DFT results

r2SCAN run on tetragonal La3Pd7Ge2 in I4/mmm finished: mean atomic volume = 20.2 Å³ per atom
r²SCAN+rVV10 run on NpH3CPO5 in P-1 finished: mean atomic volume = 13.0 Å³ per atom